{"compound": "BaNiCuAl5", "space_group": "Imm2", "method": "r²SCAN", "Al 3p orbital occupancy per atom": 2.4, "DOS-weighted average of E − E_F over occupied Al 3p states [eV]": -3.26}
{"compound": "Pb2NiF6", "space_group": "P-3", "method": "LDA", "largest atomic spin magnetic moment [μ_B]": 1.619}
{"compound": "LiCu3Ge2O6", "space_group": "R-3c", "system": "temperature: 300", "method": "Boltzmann equation in PET-MAD, on a structure that the potential relaxed and DFT didn't", "MLIP-BTE phonon thermal conductivity at 300 K, minimised over all directions [W/m·K]": 13.46, "average isotopically pure lattice thermal conductivity at 300 K (BTE, machine-learning potential) [W/m·K]": 15.68, "mean frequency-normalised phonon linewidth at 300 K from MLIP-based Boltzmann transport [%]": 1.93}
{"compound": "Ca4Au5Ga3", "space_group": "Cm", "method": "r²SCAN", "ρλ figure of merit along the worst transport axis [×10⁻¹⁶ Ω m²]": 42.4}
{"compound": "CaPtZn", "space_group": "P63/mmc", "method": "r²SCAN", "spectral reflectance R(λ) at 450 nm [%]": 50, "spectral reflectance R(λ) at 550 nm [%]": 54, "spectral reflectance R(λ) at 633 nm [%]": 49, "spectral reflectance R(λ) at 650 nm [%]": 48}
{"compound": "AgCu2SbSe4", "space_group": "I-42m", "method": "r²SCAN", "average phonon frequency of the Ag atoms [cm-1]": 73, "average phonon frequency of the Cu atoms [cm-1]": 114, "average phonon frequency of the Sb atoms [cm-1]": 136, "average phonon frequency of the Se atoms [cm-1]": 141}
{"compound": "(210)-oriented ZnAl2SiAs4 surface", "space_group": "P222_1", "method": "the study of adsorption in HSE06 (starting from r2SCAN's structures)", "HSE06-calculated hydrogen adsorption energy ΔE_H [eV]": -0.25}
{"compound": "Mg4RhPdSi2", "space_group": "P-6m2", "method": "r²SCAN", "G-modulus [GPa]": 64.1, "elastic modulus [GPa]": 157, "Poisson's coefficient ν": 0.23, "density ρ [g/cm3]": 4.47, "B [GPa]": 89.9, "universal elastic anisotropy index": 0.27}
{"compound": "CsFe2PdCl8", "space_group": "C2/m", "method": "HSE", "calculated bandgap [eV]": 1.63}
{"compound": "F as an interstitial at the interface of TiSi(010) on Si(110)", "system": "1.59×10¹⁴ per cm²", "method": "HSE", "remark": "another sort of site lies lower; an idealized interface; the same calculation in r2SCAN failed its lab check", "change in the conduction-band Schottky barrier with dopant segregation (doped − undoped) [eV]": 0.10}
{"compound": "ScRh2Si", "space_group": "I4/mmm", "method": "r²SCAN", "heat of formation [eV atom⁻¹]": -1.00}
{"compound": "TaV3C2As2", "space_group": "P3m1", "method": "r²SCAN", "real permittivity ε′ at 633 nm": -0.55, "ε_2 at 633 nm": 21}
{"compound": "γ′-NbCo3", "system": "[001] axis strained uniaxially by -0.8%", "method": "PET-MAD-S 1.6 (machine-learned potential)", "cell volume per atom [Å³/atom]": 11.7}
{"compound": "cubic LaP(100) with a cubic Ca3BiN(100) overlayer", "method": "r2SCAN+rVV10", "interface separation energy [J/m2]": 1.09, "d_min (film–substrate) [Å]": 2.34}
{"compound": "CaRhPdGe2", "space_group": "I-4m2", "method": "r²SCAN", "V_zz(Pd) [×10²¹ V/m²]": 1.87, "Pd quadrupolar asymmetry parameter η_Q": 0.00, "Pd quadrupolar coupling magnitude [MHz]": 29.8, "highest Pd NQR frequency [MHz]": 8.94, "V_zz(Ge) [×10²¹ V/m²]": -3.76, "Ge quadrupolar asymmetry parameter η_Q": 0.85}
{"compound": "Fe3InO6", "space_group": "Cm", "method": "r2SCAN+U", "cell volume per atom [Å³/atom]": 11.2}